{"formula": "ordered Hf₀.₅Ti₁.₅AlC", "sg": "P3m1", "case": "Ti-site Mg (Mg_Ti) (site 3 of 3), on 1 of 12 sublattice sites", "xc": "r2SCAN", "density of states within about 0.4 eV of the Fermi energy [states/eV per atom]": 0.408}
{"formula": "LiTlS", "sg": "P4/nmm", "case": "temperature: 900, bands: hse06, carriers: electrons, doping: 19", "xc": "strained cells' stresses (r2SCAN)", "longitudinal modulus M passed to AMSET [GPa]": 36}
{"formula": "Nd(HF)(BF₄)₂F", "sg": "P2₁/m", "xc": "r2SCAN", "remark": "4f levels left out", "energy above hull (E_hull) [meV/atom]": 0.0, "ρ [g/cc]": 3.52}
{"formula": "Sn₂HfGeN₄", "sg": "Cm", "case": "uniaxial strain ∥ [010]: +3%", "xc": "r2SCAN", "longest Ge–neighbour distance in the first coordination sphere [Å]": 1.910, "mean transverse normal strain [%]": -0.480}
{"formula": "ordered Ti₂Mo₀.₅W₀.₅Al₃", "sg": "C2/m", "xc": "SCAN+rVV10", "density of states within about 0.4 eV of the Fermi energy [states/eV per atom]": 0.586}
{"formula": "SrLa2WO7", "sg": "P21/c", "xc": "r2SCAN with spin–orbit coupling", "spin splitting ΔEVB [meV]": 0.00, "valence-band spin-splitting coefficient α [eV Å]": 0.00, "spin splitting of the conduction band [meV]": 0.00, "spin-splitting parameter α of the conduction band [eV Å]": 0.00}
{"formula": "Fd-3m HfMo2(110) on F-43m TiPtSn(110)", "xc": "r2SCAN+rVV10", "minimum interfacial distance [Å]": 2.61, "interfacial dipole shift [eV]": -0.42}
{"formula": "SmNi₃Ge₃", "sg": "I4/mmm", "xc": "r2SCAN", "remark": "4f moments left out", "net magnetization [μB/atom]": 0.00}
{"formula": "CoNiSi₄", "sg": "P4/mmm", "xc": "r2SCAN", "Fermi-level density of states [per eV per atom]": 0.17}
{"formula": "Cr", "sg": "Im-3m", "case": "Re substituting for Cr, 1 in 32", "xc": "PBEsol", "remark": "doubtful", "density of states within about 0.4 eV of the Fermi energy [states/eV per atom]": 0.710, "total magnetization of the cell [Bohr magnetons]": 0.087, "maximum local spin moment [Bohr magnetons]": 0.532}
{"formula": "KCuHfS3", "sg": "Cmcm", "case": "at 300 K", "xc": "r2SCAN", "Λ_median of heat-carrying phonons [nm]": 16, "median velocity of the phonons responsible for heat conduction [km/s]": 2.3, "median τ of heat-carrying phonons [ps]": 7.1}
{"formula": "Th6RuSn2", "sg": "P-62m", "xc": "r2SCAN", "Th 6d PDOS at EF (states/eV/Th atom)": 0.77, "Th 5f PDOS at EF (states/eV/Th atom)": 0.25, "Ru 4d PDOS at EF (states/eV/Ru atom)": 0.33, "Sn 5s PDOS at EF (states/eV/Sn atom)": 0.023, "Sn 5p PDOS at EF (states/eV/Sn atom)": 0.33}
{"formula": "NiGa2TeO6", "sg": "C2/c", "xc": "HSE06", "calculated band-gap energy [eV]": 3.94}
{"formula": "Co₁₂Pt₁₇", "sg": "I4̄3m", "xc": "r2SCAN", "occupation n_3d per Co atom": 7.6, "mean energy of the filled cobalt 3d states measured from the Fermi level [eV]": -3.25, "occupation n_5d per Pt atom": 9.0, "mean energy of the filled platinum 5d states measured from the Fermi level [eV]": -3.64}
{"formula": "LuCmTe₃", "sg": "Cmcm", "xc": "HSE06", "calculated band-gap energy [eV]": 0.54}
{"formula": "ordered MgS₀.₂₅Se₀.₅Te₀.₂₅", "sg": "P4̄m2", "case": "uniaxial strain ∥ [110]: -1.6%", "xc": "HSE06", "calculated Eg^dir [eV]": 2.981}